Calculated properties

Q: What does DFT (r2SCAN) give for a disordered solid solution of MgGexSi1−xAs2 (x = 0.125) (I-42d)?
A: The mixing energy per atom (ΔE_mix) is 0.3 meV/atom, the alloy interaction parameter is 0.011 eV per shared site, the mass per unit volume is 3.66 g cm⁻³ and the volume expansion relative to Vegard's rule is 0.0 %.

Task: estimate the DFT (r2SCAN) result for a disordered solid solution of CaxSr1−xSnO3 (x = 0.75) (Pnma).
Answer: mixing energy per atom (ΔE_mix) 8.0 meV/atom, alloy interaction parameter 0.213 eV per shared site, mass per unit volume 5.76 g cm⁻³ and volume expansion relative to Vegard's rule 0.2 %